With r2SCAN+U, we obtain for BaZnFeF7 in P21/c a fluorine 2p occupation number per atom of 5.7 and a barycentre of the filled part of the F 2p band referenced to the valence band edge Ev of -2.44 eV. With r2SCAN, we obtain for Li6MnSe4 in P6_3mc, hexagonal a manganese 3d occupation number per atom of 5.4, a barycentre of the filled part of the Mn 3d band referenced to the valence band edge Ev of -2.46 eV, a selenium 4p occupation number per atom of 5.3 and a barycentre of the filled part of the Se 4p band referenced to the valence band edge Ev of -2.09 eV. Calculations on Zr2Ni7 in C2/m, monoclinic with r2SCAN yield a zirconium 4d occupation number per atom of 3.2, a Zr 4d-band center vs. EF (occupied states) of -2.73 eV, a nickel 3d occupation number per atom of 8.8 and a Ni 3d-band center vs. EF (occupied states) of -1.99 eV. Calculations on Ca2PtSi2 in C2/m, monoclinic with r2SCAN yield a platinum 5d occupation number per atom of 9.2, a Pt 5d-band center vs. EF (occupied states) of -3.90 eV, a silicon 3p occupation number per atom of 3.4 and a Si 3p-band center vs. EF (occupied states) of -2.96 eV. With r2SCAN, we obtain for Lu(BH4)3 in Fm-3c, cubic a lutetium 5d occupation number per atom of 1.6, a barycentre of the filled part of the Lu 5d band referenced to the valence band edge Ev of -2.59 eV, a lutetium 4f occupation number per atom of 14, a barycentre of the filled part of the Lu 4f band referenced to the valence band edge Ev of -2.46 eV, a boron 2p occupation number per atom of 2.7 and a barycentre of the filled part of the B 2p band referenced to the valence band edge Ev of -1.57 eV. With r2SCAN, we obtain for Ti10Sb6P in P-31m a phosphorus 3p occupation number per atom of 3.8 and a P 3p-band center vs. EF (occupied states) of -4.23 eV.